First-principles data

With AM05, we obtain for Nb3Mo5 (Amm2) a unit cell volume of 255.6 Å³ and a number of atoms in the cell of 16.
Calculations on Li4NdTm3Se8 (R-3m) with DFT (r2SCAN) yield a cell volume V (hexagonal axes, Z = 3) of 1107 Å³ and a volume per atom of 23.07 Å³.